Task: estimate the HISS+SOC result for TaTiCo₃Cu intermetallic (No. 160).
Answer: cell volume (hexagonal axes, 18 atoms) 221.4 Å³

Q: What does r2SCAN give for KCu2S2 (P-3m1)?
A: The cell volume (5 atoms) is 96.25 Å³.

Task: estimate the PET-OMAD-S (machine-learned potential) result for HfWN₂ (hafnium tungsten nitride) (No. 187).
Answer: cell volume (4 atoms) 49.43 Å³

Task: estimate the r2SCAN result for Sr₂GaNbO₆ (strontium gallium niobium oxide) (No. 12).
Answer: cell volume (Z = 2) 245.2 Å³

Q: What does r2SCAN give for Sr₂AuCu intermetallic (No. 38)?
A: The cell volume (Z = 2) is 230.7 Å³ and the volume per atom is 28.84 Å³.

Q: What does r2SCAN give for Sb₄Te₂S (No. 166)?
A: The cell volume (hexagonal axes, 21 atoms) is 676.4 Å³ and the volume per atom is 32.21 Å³.

Task: estimate the r2SCAN result for PaHfN₂ (protactinium hafnium nitride) (No. 166).
Answer: cell volume (hexagonal axes) 157.9 Å³, number of formula units Z 3 and volume per atom 13.16 Å³

Q: What does PBEsol give for La₂YO₃ (lanthanum yttrium oxide) (No. 164)?
A: The cell volume (6 atoms) is 92.89 Å³ and the volume per atom is 15.48 Å³.

Q: What does LDA give for K₂CdTiO₄ (potassium cadmium titanium oxide) (No. 82)?
A: The cell volume is 263.0 Å³ and the number of atoms in the cell is 16.

Task: estimate the r2SCAN+rVV10 result for Fe₃Zn₃As₄ (iron zinc arsenide) (No. 8).
Answer: cell volume 369.6 Å³, number of atoms in the cell 20 and volume per atom 18.48 Å³

Q: What does r2SCAN+rVV10 give for Ga₃InPAs₃ (No. 160)?
A: The cell volume (hexagonal axes) is 557.7 Å³ and the number of formula units Z is 3.

Q: What does vdW-DF-C09 give for anatase hafnium oxide (No. 141)?
A: The cell volume (12 atoms) is 166.8 Å³.

Q: What does PBEsol give for AuGa3 (Fm-3m)?
A: The cell volume (Z = 4) is 279.4 Å³.

Task: estimate the r2SCAN result for MgYScAl (F-43m).
Answer: cell volume 365.5 Å³ and number of atoms in the cell 16

Q: What does PET-OMat-S (machine-learned potential) give for CrCu3 (Pm-3m)?
A: The cell volume (4 atoms) is 50.86 Å³.

Q: What does LDA give for ordered Sc₀.₂₅Al₀.₇₅N (No. 221)?
A: The cell volume is 71.92 Å³ and the number of atoms in the cell is 8.

Q: What does GFN1-xTB (tight binding) give for GaAl₃P₃Sb (No. 38)?
A: The cell volume (16 atoms) is 359.7 Å³ and the volume per atom is 22.48 Å³.

Task: estimate the PET-OMat-S (machine-learned potential) result for Li2MnFeO4 (P2).
Answer: cell volume (8 atoms) 75.70 Å³

Q: What does r2SCAN give for copper(I) selenide (Cu₂Se) (No. 96)?
A: The cell volume (12 atoms) is 196.1 Å³ and the volume per atom is 16.34 Å³.

Q: What does LDA give for ordered Bi₂S₁.₅Te₁.₅ (No. 71)?
A: The cell volume is 548.2 Å³, the number of atoms in the cell is 20 and the volume per atom is 27.41 Å³.

Task: estimate the PET-OMAD-S (machine-learned potential) result for MgTiCu₂Ga₂ intermetallic (No. 164).
Answer: cell volume 89.29 Å³ and number of atoms in the cell 6

Task: estimate the PBE+D3(BJ) result for WMo₂ReS₈ (tungsten molybdenum rhenium sulfide) (No. 8).
Answer: cell volume 413.3 Å³ and number of atoms in the cell 24

Q: What does rVV10 give for C₆HF₅O (No. 9)?
A: The cell volume is 1723 Å³ and the number of atoms in the cell is 156.

Q: What does r2SCAN give for Cs₃Sc₂Sb₃ (cesium scandium antimonide) (No. 12)?
A: The cell volume (Z = 2) is 674.1 Å³.